Simulation summary

r2SCAN+rVV10 run on Au(110) covered by YAlO3(100) (remark: an idealized interface; this method failed its lab check) finished: static (relaxed-ion) inverse interfacial capacitance = 1.8 m²/F, relaxed-ion EOT penalty = 0.6 Å
r2SCAN+rVV10 run on WN(0001) covered by rhombohedral Al2O3(0001) (remark: an idealized interface; this method failed its lab check) finished: static (relaxed-ion) inverse interfacial capacitance = -2.7 m²/F, relaxed-ion EOT penalty = -0.9 Å